DFT results

We ran r2SCAN meta-GGA on Cs2GeCl4Br2 [I4/mmm, No. 139] and found that its unit cell volume (18 atoms) is 578.0 Å³.

We ran DFT (PBE) on KMoF4 [Cmcm, No. 63] and found that its unit cell volume (24 atoms) is 423.4 Å³ and its volume per atom is 17.64 Å³.

When Sn2RuBr6 [R-3, No. 148] is calculated with vdW-DF-cx, the unit cell volume (hexagonal axes, 27 atoms) is 781.4 Å³.

When Mn3Pt [P-4m2, No. 115] is calculated with MACE-MPA-0 (machine-learned potential) (remark: doubtful), the volume of the conventional unit cell is 53.91 Å³ and the number of atoms in the cell is 4.

We ran PET-OMat-S (machine-learned potential) on HfCo2NiSi4 [Pm] and found that its cell volume V is 105.3 Å³ and its number of atoms in the cell is 8.

When BiInF4 [C2/c] is calculated with DFT (PBEsol), the cell volume is 475.2 Å³ and the number of atoms in the cell is 24.

When Cs2ZrF6 [Fm-3m, No. 225] is calculated with HSE06 hybrid DFT, the unit cell volume is 835.6 Å³, the number of atoms in the cell is 36 and the volume per atom is 23.21 Å³.

When BaPbO2 [C2/c, No. 15] is calculated with r2SCAN meta-GGA, the cell volume is 320.5 Å³ and the number of formula units Z is 4.

When LaAgZnAs2 [P3m1] is calculated with HSE06 hybrid DFT, the unit cell volume is 114.5 Å³ and the number of formula units Z is 1.

We ran DFT-LDA on ScAlN2 [Pmmn] and found that its unit cell volume is 76.51 Å³ and its number of formula units Z is 2.

We ran r2SCAN meta-GGA on BaCu2Ge2 [P4/nmm, No. 129] and found that its cell volume V (10 atoms) is 200.4 Å³.

We ran DFT (PBEsol) on TiRhCuSn [F-43m] and found that its conventional cell volume (16 atoms) is 241.8 Å³ and its volume per atom is 15.11 Å³.

We ran DFT (PBEsol) on TiTaC2 [Pmm2, No. 25] and found that its unit cell volume is 44.04 Å³ and its number of formula units Z is 1.

We ran r2SCAN meta-GGA on Sr6CaMg4O5N4 [R-3m, No. 166] and found that its conventional cell volume (hexagonal axes, Z = 3) is 924.6 Å³ and its volume per atom is 15.41 Å³.

We ran SOGGA on Mn2FeCoNi2 [P3m1, No. 156] and found that its volume of the conventional unit cell is 67.10 Å³ and its number of formula units Z is 1.

When Zr3Mn2Ga6 [Pmmn, No. 59] is calculated with DFT (PBE), the unit-cell volume is 368.7 Å³ and the number of formula units Z is 2.

When Zr3C2S [P63/mmc, No. 194] is calculated with r2SCAN meta-GGA, the unit cell volume is 176.9 Å³, the number of formula units Z is 2 and the volume per atom is 14.74 Å³.

When KCoF3 [P4/mmm] is calculated with DFT (PBEsol), the volume of the conventional unit cell (5 atoms) is 65.08 Å³.

We ran HSE12 on CdPb2Sn2Te5 [Imm2, No. 44] and found that its volume of the conventional unit cell is 644.8 Å³ and its number of formula units Z is 2.

We ran r2SCAN meta-GGA on Na3OsO4(OH)2 [P21/m, No. 11] and found that its volume of the conventional unit cell (Z = 2) is 274.8 Å³ and its volume per atom is 11.45 Å³.

We ran r2SCAN meta-GGA on Ti2Sn3O10 [Cmm2, No. 35] and found that its conventional cell volume (60 atoms) is 685.2 Å³ and its volume per atom is 11.42 Å³.

When Lu2H2ClI3 [P3m1] is calculated with MACE-MPA-0+D3(BJ) (machine-learned potential), the unit cell volume is 184.8 Å³, the number of formula units Z is 1 and the volume per atom is 23.10 Å³.

When L10 FePd [P4/mmm, No. 123] is calculated with DFT (PBEsol), the conventional cell volume is 26.32 Å³, the number of atoms in the cell is 2 and the volume per atom is 13.16 Å³.

We ran r2SCAN meta-GGA on B11 TiAu [P4/nmm, No. 129] and found that its unit cell volume (4 atoms) is 67.32 Å³ and its volume per atom is 16.83 Å³.